Calculated properties

Ni4NbWAl6 (C2/m); r2SCAN; unit cell volume (Z = 2) 320.0 Å³; volume per atom 13.33 Å³